DFT results

[PBE] Ba1 S3 Ta1 (P6₃/mmc, #194): magnetic moment per formula unit = 0.00 μB
[r2SCAN+rVV10] Bi1 In2 Se1 (P3̄m1, #164): magnetic moment = 0.00 μB per formula unit
[r2SCAN] Sc2TiN3 (I4/mmm): net moment = 0.00 μB/formula unit
[r2SCAN] NaMnRuO4 (P4322) (remark: another spin order may be lower): magnetic moment per formula unit = 8.00 μB
[r2SCAN+U] Ac2ScMoO6 (P21/c): net moment per formula unit = 0.00 μB
[r2SCAN] Co8 Cu1 Zr3 (R3m, #160): magnetic moment = 9.59 μB/formula unit
[r2SCAN] Co4 Hf1 Zr1 (F4̄3m, #216): magnetic moment = 4.06 μB per formula unit
[PBE] Co3 Ge2 Mn1 (Pnma, #62) (remark: another spin order may be lower): total magnetic moment per formula unit = 5.93 μB
[r2SCAN] O3 Tl1 V1 (Pc, #7): net moment per formula unit = 0.00 μB
[vdW-DF-cx] Lu2 O2 Se1 (P3̄m1, #164): magnetic moment = 0.00 μB/formula unit
[r2SCAN] Fe2 Hf1 N3 (P3̄m1, #164): total spin moment = 0.00 μB/formula unit
[r2SCAN] Cd1 Te5 Zn4 (P3m1, #156): total magnetic moment per formula unit = 0.00 μB
[HSE06+D3] MgHg2CdTe4 (I-42m): net magnetic moment = 0.00 μB per formula unit
[r2SCAN] VAlB4 (P6/mmm): total spin moment = 0.00 μB per formula unit
[vdW-DF-cx] Ca2 Ir1 La1 (Pnma, #62): magnetic moment = 0.00 μB/formula unit
[PBE] Nb1 O8 Ti2 V1 (C222, #21) (remark: another spin order may be lower): magnetic moment per formula unit = 1.96 μB
[r2SCAN] Ir1 O6 Ru2 (P2₁/c, #14): net magnetic moment = 0.00 μB/formula unit
[r2SCAN] Co1 Cr6 Mn1 Sn4 (I4mm, #107) (remark: doubtful; another spin order may be lower): magnetic moment per formula unit = 8.05 μB
[r2SCAN] Ba1 Fe3 O9 Sr2 (P3̄m1, #164) (remark: another spin order may be lower): total magnetic moment per formula unit = 11.92 μB
[r2SCAN] Hf1 O4 S1 Sc2 (R3̄m, #166): magnetic moment = 0.00 μB/formula unit
[PBE+U] Mn4 Nb2 O9 (P3̄c1, #165) (remark: in its own antiferromagnetic order): total spin moment per formula unit = 0.00 μB
[PBE] LaCoGe3 (I4mm): magnetic moment per formula unit = 0.00 μB
[r2SCAN] Cd1 Hg2 O6 S1 (P1̄, #2): total magnetic moment per formula unit = 0.00 μB
[PBE+U] Na3 Ni1 O4 Pd1 (Cmcm, #63) (remark: another spin order may be lower): magnetic moment = 1.00 μB/formula unit
[HSE06] Cs4 Ge9 (I4mm, #107): total magnetic moment = 0.00 μB/formula unit
[r2SCAN] Fe4 Ni5 Zn1 (C2/m, #12): net moment per formula unit = 14.69 μB
[optB86b-vdW] Ge2 Mn6 Sc1 Sn4 (P6/mmm, #191) (remark: other calculations of this phase find no net moment): total magnetic moment per formula unit = 12.00 μB
[r2SCAN+rVV10] B4 Cr1 Nd1 (Pbam, #55) (remark: 4f moments left out): net magnetic moment = 0.00 μB/formula unit
[r2SCAN] Ga3 La1 Rh1 (I4mm, #107): total magnetic moment = 0.00 μB/formula unit
[r2SCAN+rVV10] InSiAsS (R3m): magnetic moment = 0.00 μB/formula unit
[PBE] C14 Laves phase NbFe2 (P63/mmc): magnetic moment per formula unit = 0.92 μB
[PBEsol] Ga4 Pt2 Sc1 (R3̄m, #166): total magnetic moment = 0.00 μB/formula unit